Simulation summary

## Zn3MgO4 (R3m, No. 160), temperature: 300, grain: 20
Boltzmann equation in PET-MAD, on a structure that the potential relaxed and DFT didn't results
orientationally averaged lattice thermal conductivity κ_lat with grain-boundary scattering (d = 20 nm, T = 300 K, ML potential, BTE): 9.53 W/m-K